* SnTaSbO6 (space group C2): r²SCAN electron effective mass 0.46 m_e
* BaTa2O6 (space group No. 162), O_{i} center, in the growth that favours it most: r2SCAN with HSE06 band edges (remark: further charges may be stable) formation energy with Fermi level at valence band top (charge 0) 1.82 eV, formation energy with Fermi level at valence band top (charge -1) 4.50 eV, formation energy with Fermi level at valence band top (charge -2) 7.20 eV
* Ba6H8S (space group No. 148): r²SCAN magnetic moment 0.1 μB/atom
* P-3m1 HfTe2(0001) on C2/m In2Ge2O7(110): r2SCAN+rVV10 (remark: this method failed a lab check: work of separation) work of separation 0.41 J/m²
* MgNiCuIn (space group No. 216): r²SCAN states at the Fermi level per eV per atom of its element (Ni 3d) 0.56, states at the Fermi level per eV per atom of its element (Cu 3d) 0.076, states at the Fermi level per eV per atom of its element (In 5s) 0.067, states at the Fermi level per eV per atom of its element (In 5p) 0.46
* Cu2MgSiSeS3 (space group Cm), (111) surface, ending in S over Si, S and Cu, from the bulk band edges: r²SCAN surface ionization energy 5.4 eV
* RbIn2CrBr6 (space group P21/c): r2SCAN+U+rVV10 volume 32 Å³/atom
* Ba3SrPt (space group No. 12): r2SCAN+rVV10 (remark: metallic, and in good metals electrons carry most of the heat) bulk over shear modulus 2.35, longitudinal sound speed 2.07 km/s, transverse sound speed 1.08 km/s, mean sound speed 1.21 km/s, Debye temperature 97 K, minimum lattice thermal conductivity 0.17 W/(m K)